First-principles data

MoPt2Ge2Si (space group Pmc21) by DFT-r2SCAN → principal EFG component V_zz at the Mo site -3.88 ×10²¹ V/m², (V_xx − V_yy)/V_zz at the Mo site 0.81, modulus of the molybdenum nuclear quadrupole coupling e²Qq/h 2.06 MHz, highest-frequency Mo NQR line 0.563 MHz, principal EFG component V_zz at the Si site -3.51 ×10²¹ V/m²
tetragonal Co₈MoPt₂W (space group P4̄m2, tetragonal), 1/1 superlattice by PET-OMat-S (machine-learned potential) → formation energy from the elements -0.03 eV per atom